MACE-MPA-0 (machine-learned potential) predicts that C54 TiSi2 (Fddd) (+1% biaxial strain in the (001) plane) has an energy relative to the unstrained cell of 2.305 meV/atom and a mean in-plane stress, positive in tension of 2.629 GPa.

RPBE gives CdAs2 (I4122) (-0.8% biaxial strain in the (001) plane) an energy relative to the unstrained cell of 0.978 meV/atom and a mean in-plane stress, positive in tension of -0.398 GPa.